Simulation summary

SnZn2SSe2 [Imm2]
functional: r2SCAN meta-GGA
density: 5.856 g/cm³
average nearest-neighbor distance ⟨dNN⟩: 2.594 Å
cell length a: 3.803 Å
length of lattice vector b: 5.699 Å
c lattice constant: 11.50 Å
⟨dNN⟩ (Zn site, 6-fold coordination): 2.707 Å

amorphous Co56B35Si9
functional: r2SCAN meta-GGA
remark: a learned potential made the glass
density: 7.362 g/cm³
average CN: 11.38
bond length averaged over all bonds: 2.308 Å
formation energy per atom: -0.084 eV/atom

a-Bi0.58Hf0.24Ta0.18Ox
functional: r²SCAN+rVV10
remark: a learned potential made the glass
density: 8.689 g/cm³
E-modulus: 66.631 GPa
⟨CN_cation⟩: 5.716
bond length averaged over all bonds: 2.200 Å
formation energy per atom: -2.327 eV/atom

PtZrSc2 [Cmcm]
functional: r2SCAN meta-GGA
density: 7.26 g/cm³

amorphous Sb57In8Te35
functional: r²SCAN+rVV10
remark: a learned potential made the glass
density: 6.104 g/cm³
E-modulus: 27.664 GPa
average CN: 2.972
bond length averaged over all bonds: 2.920 Å
formation energy per atom: 0.015 eV/atom

Al3O5H [C2]
functional: r2SCAN meta-GGA
density: 3.81 g/cm³
decomposition energy (negative if stable): 36 meV per atom
cohesive energy Ec: 5.95 eV/atom

CoNbGe [P4/nmm]
functional: r2SCAN meta-GGA
density: 8.805 g/cm³
average nearest-neighbor distance ⟨dNN⟩: 2.472 Å
cell length a: 3.681 Å
c lattice constant: 6.250 Å
⟨dNN⟩ (Nb site, 9-fold coordination): 2.711 Å

InBi2S4F [C2/m]
functional: r2SCAN meta-GGA
remark: elastically unstable
density: 6.03 g/cm³

W4Se3STe4 [Cm]
functional: r²SCAN+D3(BJ)
density: 9.023 g/cm³
average nearest-neighbor distance ⟨dNN⟩: 2.550 Å
cell length a: 11.71 Å
length of lattice vector b: 6.789 Å
c lattice constant: 8.208 Å
lattice angle β of the conventional cell: 121.3 degrees

amorphous Al62Y15Zr13La10 oxide
functional: r²SCAN+rVV10
remark: a learned potential made the glass
density: 4.14 g/cm³

NbTaCu6Te8 [P-4m2]
functional: r2SCAN meta-GGA
density: 6.57 g/cm³
decomposition energy (negative if stable): 0 meV per atom
cohesive energy Ec: 3.84 eV/atom

pseudobrookite TiSc2O5
functional: r2SCAN meta-GGA
density: 3.62 g/cm³
cohesive energy Ec: 7.02 eV/atom

Ba2P2TeO9 [P-1]
functional: r2SCAN meta-GGA
density: 4.69 g/cm³
decomposition energy (negative if stable): -10 meV per atom
cohesive energy Ec: 5.37 eV/atom

Co3CrTa2 [R-3m]
functional: r2SCAN meta-GGA
density: 12.5 g/cm³

RhCuS2 [R-3m]
functional: HSE06 hybrid DFT
density: 5.259 g/cm³
average nearest-neighbor distance ⟨dNN⟩: 2.207 Å
cell length a: 3.554 Å
c lattice constant: 19.97 Å
⟨dNN⟩ (Cu site, 2-fold coordination): 2.155 Å

a-Si-Mg-O-N (cation ratio Si:Mg = 66:34, N/(N+O) = 0.52)
functional: r²SCAN+rVV10
remark: a learned potential made the glass
density: 2.888 g/cm³
E-modulus: 155.667 GPa
⟨CN_cation⟩: 4.304
bond length averaged over all bonds: 1.861 Å
formation energy per atom: -1.964 eV/atom

Mo3Al2Fe2Na2O16 [R3m]
functional: r²SCAN+U
density: 3.86 g/cm³

rutile NbO2
functional: r2SCAN meta-GGA
density: 5.87 g/cm³
observed: density 5.9 g/cm³ (rutile type)

InVO4 [I41/a]
functional: r2SCAN meta-GGA
density: 5.810 g/cm³
average nearest-neighbor distance ⟨dNN⟩: 1.811 Å
cell length a: 4.898 Å
c lattice constant: 10.95 Å
avg. distance from In to its 8 NNs: 2.283 Å
observed: InVO4 (phase not stated): density 4.61 g/cm³ (crystalline phase)

Ti5B6 [Cmmm]
functional: r2SCAN meta-GGA
density: 4.59 g/cm³
decomposition energy (negative if stable): 3 meV per atom
cohesive energy Ec: 6.46 eV/atom
electronic DOS g(EF): 0.36 per eV per atom

La3Lu2Ga3O12 [Ia-3d]
functional: r2SCAN meta-GGA
density: 6.99 g/cm³
decomposition energy (negative if stable): -25 meV per atom
cohesive energy Ec: 6.37 eV/atom

Ga3AlSb2P2 [Cmm2]
functional: r2SCAN meta-GGA
density: 4.608 g/cm³
average nearest-neighbor distance ⟨dNN⟩: 2.468 Å
cell length a: 8.186 Å
length of lattice vector b: 8.191 Å
c lattice constant: 5.821 Å
⟨dNN⟩ (Sb site, 4-fold coordination): 2.604 Å

Ba2RhPt3Sn4 [P-4m2]
functional: r2SCAN meta-GGA
density: 9.94 g/cm³

AlO4N [Pbca]
functional: r²SCAN+rVV10
density: 2.76 g/cm³
decomposition energy (negative if stable): 9 meV per atom
cohesive energy Ec: 4.84 eV/atom

CaNiGa2 [Cmcm]
functional: r2SCAN meta-GGA
density: 5.50 g/cm³
decomposition energy (negative if stable): 5 meV per atom
cohesive energy Ec: 3.63 eV/atom
electronic DOS g(EF): 0.45 per eV per atom

Ir5PtS8 [F-43m]
functional: r2SCAN meta-GGA
density: 9.79 g/cm³

AlRh2Sc6 [Immm]
functional: r2SCAN meta-GGA
density: 4.48 g/cm³
decomposition energy (negative if stable): 18 meV per atom
cohesive energy Ec: 4.90 eV/atom
electronic DOS g(EF): 0.95 per eV per atom

MnTeO3 [Pnma]
functional: r²SCAN+U
density: 5.83 g/cm³
decomposition energy (negative if stable): 38 meV per atom

a-Sr0.49Si0.37Sc0.14Ox
functional: a learned potential
density: 3.710 g/cm³
number density (ρN): 65.956 atoms/nm³
⟨CN_cation⟩: 5.623

Pt2NiZnO4 [F222]
functional: r²SCAN+U
density: 9.91 g/cm³

ordered MgTe0.75Se0.25 [P-4m2]
functional: r²SCAN+rVV10
density: 3.70 g/cm³
decomposition energy (negative if stable): 19 meV per atom
cohesive energy Ec: 3.31 eV/atom

SnAl4CaSi4O16 [P-3]
functional: r²SCAN+rVV10
density: 3.10 g/cm³
decomposition energy (negative if stable): 56 meV per atom
cohesive energy Ec: 6.35 eV/atom